At the Boltzmann equation in r2SCAN+rVV10, with Hg's mass set to 112.4 level, Cd3HgTe4 in P-43m (temperature: 300, mass of: Hg, mass: 112.4) shows a r2SCAN Boltzmann-transport lattice thermal conductivity κ_lat at 300 K, averaged over x, y and z, with the mass of one element artificially changed of 1.79 W/(m K), a lattice thermal conductivity along the most conductive direction at 300 K (BTE, r2SCAN, atomic mass of one element changed) of 1.79 W/(m K), a lowest directional κ_L at 300 K (r2SCAN, phonon BTE, mass of one element altered) of 1.79 W/(m K), a ratio of κ_ph along the most conductive direction to that along the least conductive at 300 K with one element assigned a different mass (Boltzmann transport, r²SCAN meta-GGA) of 1.00, an isotopically pure average lattice thermal conductivity at 300 K (r2SCAN, BTE, one element's mass changed) of 1.79 W/(m K) and an average phonon linewidth-to-frequency ratio at 300 K from the r2SCAN Boltzmann transport equation with the mass of one element modified of 4.34 %.
According to DFT-r2SCAN, a Cl atom occupying a Se lattice site in a sheet of MoSSe (sublattice concentration 1/12) has a unit cell dimension a of 3.256 Å, a unit-cell edge length b of 5.644 Å, a vertical height h between the lowest and highest atoms of 3.330 Å, an average distance from the dopant site to its 3 nearest neighbors of 2.491 Å and a per-atom area change ΔA/A_0 of 0.515 %.
At the DFT-r2SCAN level, CrTeS in F-43m (remark: without LO-TO splitting) shows a maximum zone-center phonon frequency (no LO-TO splitting) of 371 cm⁻¹.
At the DFT-r2SCAN level, GaZn2LaGe in Imm2 shows a formation energy per atom of -0.53 eV/atom.
At the r2SCAN+U shifted to the HSE06 gap level, RaCoOsO6 in P312 shows a zero-frequency electronic refractive index of 2.45, an electronic contribution to the dielectric constant of 5.99, a refractive index n (λ = 589 nm) of 2.81, a zero-frequency electronic birefringence Δn(0) of 0.257, an optical birefringence at 589 nm of 0.352 and a direct-transition absorption onset at α = 1 × 10⁴ cm⁻¹ of 1.95 eV.
At the DFT-r2SCAN level, Fe2MnV3 in P-3m1 shows a bulk modulus K of 114 GPa.
According to DFT-HSE06, Al3CoNiPt in P4mm has a theoretical bandgap of 0.00 eV.
At the DFT-r2SCAN level, Hf2ZrNb in P4/mmm shows a bare conduction-electron plasma energy E_p of 4.82 eV, a lowest bare plasma energy over all polarisations of 4.29 eV, a lowest plasmon energy ħω_pl of 18.24 eV, a localised surface plasmon Q factor (−ε_1/ε_2) for 633 nm light of 0.71, an opaque-surface solar absorptance α_sol of 35 % and a visible light transmittance of a 10 nm film of 40 %.
At the DFT-HSE06 level, Cu3KCsRbP2 in R3m (1/1 superlattice) shows a volume per atom of 26.8 Å³ per atom.
According to DFT-r2SCAN, NiAs-type PdTe has an a-axis plasma energy of 5.1 eV and a Drude plasma energy ħω_p in the c direction of 6.7 eV.
At the r2SCAN+rVV10 with HSE06 band edges level, P-3m1 Sb2Te(0001) on P4/nmm SmSF(001) (remark: this method failed a lab check: a barrier's change between two metals on one substrate; 4f levels left out) shows an n-type SBH of 0.0823 eV and a p-type SBH of 1.96 eV.
At the DFT-r2SCAN level, Be2K4Cs2O5 in C2/m shows an abs(C_Q) for Be of 1.55 MHz and a highest nuclear quadrupole resonance frequency of beryllium of 0.781 MHz.